First-principles data

Calculations on CaMg4Zn2 (#166) with r2SCAN yield an energy width ΔE of the hyperbolic window of 0.00 eV and a mean imaginary part of the interband dielectric function from 800 to 2500 nm of 40.
Calculations on CaRhBi3 (#38) with r2SCAN+rVV10 yield an energy width ΔE of the hyperbolic window of 0.00 eV and a mean imaginary part of the interband dielectric function from 800 to 2500 nm of 37.
Calculations on MgPt2Ga (#139) with r2SCAN yield an energy width ΔE of the hyperbolic window of 0.00 eV and a mean imaginary part of the interband dielectric function from 800 to 2500 nm of 20.
With r2SCAN, we obtain for Sr2Rh5Zn5 (Pmmm) an energy width ΔE of the hyperbolic window of 0.00 eV and a mean imaginary part of the interband dielectric function from 800 to 2500 nm of 42.
With r2SCAN, we obtain for TaRhGa (#194) an energy width ΔE of the hyperbolic window of 0.00 eV and a mean imaginary part of the interband dielectric function from 800 to 2500 nm of 30.
Calculations on CaIrAs (#63) with r2SCAN yield an energy width ΔE of the hyperbolic window of 0.54 eV and a mean imaginary part of the interband dielectric function from 800 to 2500 nm of 22.
With r2SCAN, we obtain for Zr8Si (#139) an energy width ΔE of the hyperbolic window of 0.00 eV and a mean imaginary part of the interband dielectric function from 800 to 2500 nm of 59.
With r2SCAN, we obtain for Y5SiS5 (#12) an energy width ΔE of the hyperbolic window of 0.14 eV and a mean imaginary part of the interband dielectric function from 800 to 2500 nm of 2.0.
With r2SCAN, we obtain for MoPd2Au (P4/mmm) an energy width ΔE of the hyperbolic window of 0.00 eV and a mean imaginary part of the interband dielectric function from 800 to 2500 nm of 42.